melilite Sr2CoSi2O7, (100)-oriented surface, top layer O, then Sr | r2SCAN+U | outward displacement of the outermost O atoms relative to the slab centre -0.17 angstrom
Y5ScIn6 (Immm), (001)-oriented surface, top layer Y, then YIn2 | r2SCAN meta-GGA | outward displacement of the outermost Y atoms relative to the slab centre 0.05 angstrom
cuprous oxide (I41/amd), (001)-oriented surface, top layer Cu, then O | r2SCAN meta-GGA | outward displacement of the outermost Cu atoms relative to the slab centre -0.25 angstrom
ZrCuSn2 (P4/nmm), (100)-oriented surface, top layer ZrCuSn2, then ZrCuSn2 | r2SCAN meta-GGA | outward displacement of the outermost Zr atoms relative to the slab centre -0.18 angstrom | outward displacement of the outermost Cu atoms relative to the slab centre -0.21 angstrom | outward displacement of the outermost Sn atoms relative to the slab centre 0.16 angstrom
CaMn2Bi2 (P21/m), (10-1) surface, ending in Bi over Mn | r2SCAN meta-GGA | outward displacement of the outermost Bi atoms relative to the slab centre 0.07 angstrom
Mo2B3 (Cmcm), (010)-oriented surface, top layer Mo, then B | r2SCAN meta-GGA | outward displacement of the outermost Mo atoms relative to the slab centre -0.10 angstrom
YRhGe (Pnma), (101)-oriented surface, top layer Y2Ge, then Rh | r2SCAN meta-GGA | outward displacement of the outermost Y atoms relative to the slab centre -0.06 angstrom | outward displacement of the outermost Ge atoms relative to the slab centre -0.04 angstrom
orthorhombic perovskite scandium aluminate, (100)-oriented surface, top layer 2 O, then Sc | r2SCAN meta-GGA | outward displacement of the outermost O atoms relative to the slab centre -0.17 angstrom
CuScOSe (P4/nmm), (102)-oriented surface, top layer CuO, then Se | r2SCAN meta-GGA | outward displacement of the outermost O atoms relative to the slab centre -0.06 angstrom | outward displacement of the outermost Cu atoms relative to the slab centre -0.56 angstrom
PdAgAu2 (P4/mmm), (111) surface, ending in PdAgAu2 over PdAgAu2 | r2SCAN meta-GGA | outward displacement of the outermost Pd atoms relative to the slab centre -0.06 angstrom | outward displacement of the outermost Ag atoms relative to the slab centre 0.04 angstrom | outward displacement of the outermost Au atoms relative to the slab centre 0.00 angstrom
Cs3AlAs2 (P21/c), (001)-oriented surface, top layer Cs, then Cs and As | r2SCAN+rVV10 | outward displacement of the outermost Cs atoms relative to the slab centre -0.02 angstrom
α-Gd2NCl3, (110)-oriented surface, top layer half a plane of Cl, then Cl, pattern: 1 of 2 that end so | r2SCAN meta-GGA | outward displacement of the outermost Cl atoms relative to the slab centre -0.23 angstrom